Calculated properties

- Li<sub>8</sub>GeO<sub>6</sub> in P6<sub>3</sub>cm, No. 185, at T = 600 K: r2SCAN Λ<sub>median</sub> of heat-carrying phonons 14 nm, median group speed of heat-conducting phonon modes 4.4 km s⁻¹, κ-weighted median phonon relaxation time 3.2 ps